DFT results

Crystal & Space group & System & Functional & Remark & Result \\
\hline
C14H12N2O2 & No. 14 & - & r2SCAN+rVV10 shifted to the HSE06 gap & - & refractive index at long wavelengths 1.99; electronic permittivity 3.96; refractive index at 589 nm 2.19; birefringence at long wavelengths 0.265; birefringence at 589 nm 0.469; Abbe number 4.3 \\
Np2AsN2 & P-3m1 & - & r²SCAN & - & quadrupole coupling size (N) 0.061 MHz; highest NQR line (N) 0.054 MHz \\
amorphous Si43N27H21C9 at 2.401 g/cm³ & - & - & r2SCAN+rVV10 & a learned potential made the glass & pressure -1.0 GPa \\
MgHgO2 & R-3m & - & Slack's formula on r2SCAN's elastic constants & - & lattice thermal conductivity at 300 K by Slack's formula 1.03 W/(m K) \\
Pr(HPO3)(H2PO2)·2H2O & P212121 & - & r2SCAN+rVV10 shifted to the HSE06 gap & 4f levels left out & onset of direct absorption at 1 per μm 7.43 eV; calculated onset above band gap 0.28 eV; onset of direct absorption at 10 per μm 7.81 eV; direct absorption at 589 nm 0.00 per μm; efficiency of an ideal solar cell 0.5 μm thick by direct absorption 0.0 % \\
W4ReMo3Sn4 & No. 38 & under biaxial strain of +1.5% in the (100) plane, other dimensions fixed & DFT-LDA & - & density of states within about 0.4 eV of the Fermi level 0.455 states/eV per atom \\
MnPd2Ag & No. 139 & - & r²SCAN & - & states at the Fermi level 0.32 per eV per atom \\
Sr3Pd4Ga4 & I-43m & - & r²SCAN & - & volume 22.1 Å³/atom \\
Li3MoO3F3 & R3 & -2% biaxial strain in the (0001) plane & GGA-PBEsol & - & lowest optical phonon at the zone centre (negative if imaginary) 160.2 cm⁻¹; mean electronic relative permittivity 3.053; long-wavelength refractive index (mean over directions) 1.747; birefringence (extraordinary less ordinary index) -0.143 \\
GeAs2S5 & Pba2 & - & r2SCAN+rVV10 & - & net magnetic moment 0.00 μB/atom \\
MgZn3Po4 & No. 215 & - & HISS & - & bulk modulus 41 GPa \\
Sr3Ga4O9 & No. 2 & point defect Sr(Ga), Wyckoff 2i, at 0.25 0.75 0.44 in direct coordinates & r2SCAN with HSE06 band edges & - & zero phonon line (electron capture at charge 0) 2.62 eV; relaxation energy (electron capture at charge 0) 1.27 eV; mean phonon energy (electron capture at charge 0) 46 meV; lower bound on the Huang Rhys factor (electron capture at charge 0) 27.3; classical barrier to nonradiative capture (electron capture at charge 0) 0.36 eV; emission peak if radiative (electron capture at charge 0) 1.35 eV \\
α-FeSO4 & Cmcm & (110) surface, ending in O over S and 2 O & r2SCAN+U & - & outer atoms move out from slab middle (O) -0.05 Å \\
C14H6Ag2N2NiO10 & No. 2 & - & r2SCAN+rVV10 & - & formation energy -0.41 eV/atom \\
Pt2CuAl & No. 123 & - & r2SCAN + spin-orbit coupling & The undoped crystal's own electrons and holes change the coefficient by 10 μV/K or more up to 10²¹ per cm³ at 300 K, up to 10²¹ at 600 K and up to 10²¹ at 900 K, and the second set's often at heavier doping and lower temperature too. Those values hang on the overlap, and on giving electrons and holes the same relaxation time & undoped Seebeck coefficient (300 K) 6 μV/K; undoped Seebeck coefficient (600 K) 10 μV/K; undoped Seebeck coefficient (900 K) 13 μV/K \\
Pt7Al3 & No. 12 & - & GGA-PBEsol & - & lattice constant a 13.77 Å; lattice constant b 4.036 Å; lattice constant c 5.410 Å; density 16.48 g/cm³; mean distance to the nearest neighbour 2.556 Å; β of the conventional cell 104.2 ° \\